{"compound": "LiAlSe2", "space_group": "Pna21", "method": "DFT-r2SCAN", "electron DOS effective mass [m₀]": 0.30, "conduction-band effective DOS at room temperature [per cm³]": 4.1e+18, "gap to the next-higher conduction band [eV]": 0.50, "hole mass [m₀]": 1.3, "valence-band density-of-states effective mass [m₀]": 1.6, "valence band effective density of states N_v at room temperature [per cm³]": 5.3e+19}